NiPt$_{2}$Si$_{4}$Zr (Pm) | PBE | cell volume V (8 atoms): 125.9 Å³ | volume per atom: 15.74 Å³
K3NaSn4O6 (R3) | r²SCAN+rVV10 | unit cell volume (hexagonal axes): 812.3 Å³ | number of formula units Z: 3 | volume per atom: 19.34 Å³
F$_{2}$IKO$_{2}$ (Pca2$_{1}$) | r2SCAN | cell volume V: 417.6 Å³ | number of atoms in the cell: 24
Cu2NiPbO4 (P2/m) | HSE06 (remark: not the ground state) | cell volume: 104.3 Å³ | number of atoms in the cell: 8
CGa$_{2}$La$_{6}$ (P2$_{1}$/c) | r2SCAN | unit-cell volume: 536.8 Å³ | number of atoms in the cell: 18 | volume per atom: 29.82 Å³
Y2CdTe4 (Imma) | r²SCAN+rVV10 | unit cell volume: 913.6 Å³ | number of formula units Z: 4 | volume per atom: 32.63 Å³
CNS$_{2}$Sc (P2$_{1}$/m) | r²SCAN+rVV10 | unit-cell volume (10 atoms): 221.8 Å³
PaIr3B2 (P6/mmm) | r2SCAN | volume of the unit cell: 81.36 Å³ | number of formula units Z: 1
SiB5C (Cm) | r²SCANh | unit-cell volume (28 atoms): 235.5 Å³
NbV2B6 (P6/mmm) | r2SCAN | cell volume V: 74.25 Å³ | number of formula units Z: 1 | volume per atom: 8.250 Å³
AgSe$_{2}$Y (P-42$_{1}$m) | HSE06 | unit-cell volume: 196.5 Å³ | number of atoms in the cell: 8
AsBa$_{2}$Pd$_{6}$Si (R-3m) | PBEsol | volume of the conventional unit cell (hexagonal axes, 30 atoms): 622.5 Å³